* Cs3La2NpS6 (space group C2/m), 237Np Mössbauer effect: r²SCAN+rVV10 isomer shift (IS) at the Np site relative to NpAl2 24 mm/s